{"formula": "1T-SnSe2", "sg": "P-3m1", "xc": "rev-vdW-DF2", "conventional cell volume (3 atoms) [Å³]": 78.81}
{"formula": "Zn3SnTe4", "sg": "I-42m", "xc": "r²SCAN", "volume of the conventional unit cell [Å³]": 519.0, "number of formula units Z": 2, "volume per atom [Å³]": 32.44}
{"formula": "Eu2As6O11", "sg": "No. 1", "xc": "r²SCAN", "conventional cell volume [Å³]": 295.1, "number of atoms in the cell": 19}
{"formula": "Si3C", "sg": "No. 160", "xc": "PET-OMat-S (machine-learned potential)", "volume of the conventional unit cell (hexagonal axes) [Å³]": 178.1, "number of formula units Z": 3}
{"formula": "CdZn4Se4Te", "sg": "No. 160", "xc": "Stillinger-Weber (force field)", "cell volume (hexagonal axes) [Å³]": 743.0, "number of atoms in the cell": 30, "volume per atom [Å³]": 24.77}
{"formula": "BaSrAlNbO6", "sg": "No. 139", "xc": "SevenNet-l3i5 (machine-learned potential)", "volume of the conventional unit cell [Å³]": 517.8, "number of formula units Z": 4}
{"formula": "Ta2FeZn", "sg": "No. 123", "xc": "r²SCAN", "cell volume [Å³]": 59.94, "number of formula units Z": 1}
{"formula": "Hf5TiRh4", "sg": "P4/mmm", "xc": "r²SCAN", "unit cell volume (10 atoms) [Å³]": 177.0}
{"formula": "Ba3Sr3Mg2", "sg": "No. 71", "xc": "PET-OMAD-S (machine-learned potential)", "unit-cell volume [Å³]": 743.7, "number of formula units Z": 2}
{"formula": "Pb2ZrTiO6", "sg": "Pmm2", "xc": "GGA-PBE", "cell volume [Å³]": 143.2, "number of atoms in the cell": 10}
{"formula": "gallium monosulfide", "sg": "No. 160", "xc": "r2SCAN+D3(BJ)", "unit cell volume (hexagonal axes, 12 atoms) [Å³]": 257.1}
{"formula": "Pb3SnS4", "sg": "Cmmm", "xc": "PET-OMat-S (machine-learned potential)", "cell volume V [Å³]": 424.5, "number of atoms in the cell": 16}
{"formula": "dirubidium carbonate", "sg": "No. 14", "xc": "B3LYP", "conventional cell volume (Z = 4) [Å³]": 466.1}
{"formula": "Zr2Mo", "sg": "No. 69", "xc": "HSE06", "unit cell volume [Å³]": 246.6, "number of atoms in the cell": 12}
{"formula": "RhCu5", "sg": "No. 12", "xc": "r²SCAN", "volume of the unit cell (Z = 2) [Å³]": 143.6}
{"formula": "InAlO3", "sg": "R32", "xc": "GGA-PBE", "volume of the conventional unit cell (hexagonal axes, Z = 6) [Å³]": 327.3}
{"formula": "Si3P4", "sg": "No. 176", "xc": "RPBE", "unit-cell volume [Å³]": 309.2, "number of atoms in the cell": 14}
{"formula": "D022 titanium trialuminide", "sg": "No. 139", "xc": "r²SCAN", "unit cell volume (8 atoms) [Å³]": 125.2}
{"formula": "MoCo2B4", "sg": "No. 71", "xc": "GGA-PBEsol", "unit-cell volume (Z = 2) [Å³]": 112.6, "volume per atom [Å³]": 8.042}
{"formula": "Rh3Al", "sg": "No. 194", "xc": "HSE06", "cell volume V (Z = 2) [Å³]": 107.9}
{"formula": "ZrTiIr6", "sg": "No. 123", "xc": "GGA-PBEsol", "volume of the unit cell [Å³]": 117.3, "number of atoms in the cell": 8}
{"formula": "Pa3Ni2S2", "sg": "No. 166", "xc": "r²SCAN", "unit cell volume (hexagonal axes, Z = 3) [Å³]": 409.1}
{"formula": "LiCdPO4", "sg": "Pnma", "xc": "r²SCAN", "cell volume (28 atoms) [Å³]": 323.4}
{"formula": "GeSc2Se2Te2", "sg": "I-4m2", "xc": "GGA-PBE", "volume of the conventional unit cell [Å³]": 373.7, "number of formula units Z": 2}
{"formula": "FeGeN2", "sg": "No. 194", "xc": "PET-OMat-S (machine-learned potential)", "unit-cell volume (8 atoms) [Å³]": 83.04}
{"formula": "BeZn3S4", "sg": "No. 215", "xc": "LDA", "unit cell volume [Å³]": 138.3, "number of atoms in the cell": 8, "volume per atom [Å³]": 17.29}
{"formula": "Li4Ag3", "sg": "I4/mmm", "xc": "r²SCAN", "unit cell volume (Z = 2) [Å³]": 219.6, "volume per atom [Å³]": 15.69}
{"formula": "TlSbSe2", "sg": "No. 166", "xc": "r²SCAN", "cell volume (hexagonal axes, Z = 3) [Å³]": 346.1, "volume per atom [Å³]": 28.84}
{"formula": "Hf3ZrCN2", "sg": "I4mm", "xc": "SG4", "cell volume [Å³]": 187.5, "number of atoms in the cell": 14}
{"formula": "Ca2SeO", "sg": "P4/mmm", "xc": "SCAN", "cell volume V [Å³]": 82.32, "number of atoms in the cell": 4}
{"formula": "NaCl-type lanthanum monoselenide", "xc": "GGA-PBEsol", "unit cell volume (8 atoms) [Å³]": 218.1}
{"formula": "Cd4Hg2S5Te", "sg": "No. 156", "xc": "PET-MAD-S 1.6+D3(BJ) (machine-learned potential)", "conventional cell volume (Z = 1) [Å³]": 318.9}